Simulation summary

[MACE-MPA-0 (machine-learned potential)] Hg2Zn2STe3 (Cm), neutral Zn vacancy (next to 4 Te), 32-atom cell, from the pure elements: formation energy = 1.64 eV
[r²SCAN] Ba2GaN (Pnma), neutral N vacancy (VN), at the N-rich extreme: formation energy = 1.46 eV
[r²SCAN] Mn2Ga2Si (P-3m1), neutral Si vacancy (VSi), at the Si-rich extreme: formation energy = 1.52 eV
[r2SCAN+rVV10] Ba2PdTiO6 (Fm-3m), neutral O vacancy, O-rich: formation energy = 1.88 eV
[r²SCAN] Ba3Ge2B6O16 (P-1), neutral O vacancy (VO), 2i, frac. coords. 0.29 0.96 0.68, μ_O at the O-rich limit: formation energy = 3.94 eV
[r2SCAN+D3(BJ)] ZrCl2I2 (P2/c), neutral Cu interstitial (Cu_i), vs. pure elements, 30 atoms/cell (remark: doubtful: the run may have ended in a false, metastable or unconverged electronic or spin state): formation energy = 1.17 eV
[rVV10] vanadium(II) bromide (VBr2) (P-3m1), neutral Br vacancy (Vac_Br), 27-atom supercell, V-rich conditions (remark: not the ground state): formation energy = 2.24 eV
[r²SCAN] CsBeVO4 (F-43m), neutral O vacancy, O-rich: formation energy = 5.62 eV
[r2SCAN+SOC] IrRh2Al8 (P1), neutral Al vacancy (VAl) (site 6 of 8), vs. pure elements, 33 atoms/cell (remark: doubtful: it includes the strain energy of another functional's geometry): formation energy = 1.34 eV
[r²SCAN] InCdGaF6 (P312), neutral F self-interstitial (F_i), vs. pure elements, 27 atoms/cell: formation energy = -2.52 eV
[r²SCAN] Ni2AgZnF8 (Cmmm), neutral F vacancy (VF) (next to 1 Ag, 1 F and 2 Ni), vs. pure elements, 24 atoms/cell (remark: not the ground state): formation energy = 2.57 eV
[r2SCAN+rVV10] ZrPt2S2Te4 (P3m1), neutral Zr-on-Pt antisite (next to 6 Te), 36-atom cell, from the pure elements: formation energy = -0.96 eV
[MACE-MPA-0 (machine-learned potential)] BeCu2Cl4 (I-42m), neutral Be-on-Cu antisite defect (BeCu), vs. pure elements, 35 atoms/cell: formation energy = -0.76 eV
[MS0] ScHf3N2 (P-3m1), neutral H interstitial, 36-atom cell, from the pure elements (remark: doubtful: it includes the strain energy of another functional's geometry): formation energy = -1.24 eV
[vdW-DF] CaCu12 (C2/m), neutral C interstitial (C_i), 26-atom supercell, Ca-rich conditions (remark: doubtful: it includes the strain energy of another functional's geometry): formation energy = 2.40 eV
[r²SCAN] Mg5Ag5Zn2 (C2/m), neutral Ag vacancy (VAg) (13-fold site), vs. pure elements, 36 atoms/cell: formation energy = 0.88 eV